First-principles data

FrCuBr2 (space group P42/m) by r²SCAN+rVV10 → energy above hull 75 meV/atom, density 4.12 g/cm³, formation energy with spin-orbit coupling -1.108 eV/atom
Na$_2$Cr$_2$AsS$_6$ (space group C2/m) by r²SCAN → energy above hull 9 meV/atom, cohesive energy 3.65 eV/atom, density 3.21 g/cm³